With HSE06, we obtain for LiAl(SeO4)2 [C2/m] a calculated energy band gap of 5.21 eV. With r2SCAN + spin-orbit coupling, we obtain for CdAl4As4S [R3m] an intrinsic Seebeck coefficient at 900 K with DOS scattering of -480 μV K⁻¹. Calculations on Sn2(SO4)3 [P-1] with r²SCAN yield a m_h* (18° from c*) of 1.1 m_0 and a m_h at 19° to [100] of 3.6 m_0. With r2SCAN+rVV10, we obtain for Fr3IBr2 [P-3m1] a convex hull distance ΔE_hull of 58 meV atom⁻¹, a calculated density of 4.99 g/cm^3 and a formation energy per atom including spin-orbit coupling of -1.848 eV per atom.